Formula	System	Functional	Computed band gap [eV]
CsCl-type ScRu	+0.5% biaxial strain in the (001) plane	PBEsol+SOC	0.00